{"formula": "Ta4Cr2Al3C3", "sg": "C2/c", "xc": "r2SCAN meta-GGA", "minimum Cr–C interatomic distance [angstrom]": 2.08, "minimum Ta–C interatomic distance [angstrom]": 2.12, "minimum Cr–Al interatomic distance [angstrom]": 2.73}
{"formula": "monoclinic TlAg2RhCl8 (thallium silver rhodium chloride)", "sg": "P2/m", "xc": "r2SCAN+rVV10", "electron occupation of the 6s subshell per thallium atom": 1.2, "DOS-weighted average of E − E_VBM over occupied Tl 6s states [eV]": -6.81, "electron occupation of the 6p subshell per thallium atom": 1.3, "electron occupation of the 4d subshell per silver atom": 9.8, "DOS-weighted average of E − E_VBM over occupied Ag 4d states [eV]": -2.46, "electron occupation of the 4d subshell per rhodium atom": 7.6}
{"formula": "BaPdN", "sg": "P42/mmc", "xc": "r2SCAN meta-GGA", "minimum Pd–N interatomic distance [angstrom]": 1.96, "minimum Ba–N interatomic distance [angstrom]": 2.84}
{"formula": "rhombohedral ZrMnZn17 intermetallic", "sg": "R3m", "xc": "r2SCAN meta-GGA", "magnetization M [μB per atom]": 0.22}
{"formula": "C10H8BrN3O2", "sg": "P21/m", "case": "+1% biaxial strain in the (001) plane", "xc": "GW (G₀W₀@r2SCAN)", "computed E_gap [eV]": 4.96}
{"formula": "orthorhombic In4 Se1 Te3", "sg": "Pmn21", "xc": "r2SCAN+rVV10", "hull distance [meV atom⁻¹]": 150, "cohesive energy of the solid [eV/atom]": 2.94, "density [g/cc]": 5.23, "formation enthalpy with spin-orbit coupling [eV/atom]": -0.336}
{"formula": "monoclinic Cu1 Ga1 S1 Se1", "sg": "Cc", "case": "(010) slab, Cu termination above GaSeS, from the bulk band edges", "xc": "HSE06 hybrid DFT", "surface IP [eV]": 5.81}
{"formula": "orthorhombic ZnCrN2 (zinc chromium nitride)", "sg": "Pna21", "case": "(001) slab, N termination above N and ZnCr", "xc": "r2SCAN meta-GGA", "work function Φ [eV]": 5.12}